DFT-r2SCAN predicts that Ni2Pd6Au3 [P-1] has a μ_0M_s of 0.22 T and an electron spin polarisation at ε$_F$ of -51 %. DFT-r2SCAN predicts that BaSr4Ir [C2/c] has a μ_0M_s of 0.018 T and an electron spin polarisation at ε$_F$ of 0.0 %.